formula	space group	method	unit-cell volume [Å³]	number of formula units Z
lithium chromium fluoride Li₂CrF₄	C2/m	DFT (r2SCAN)	154.0	2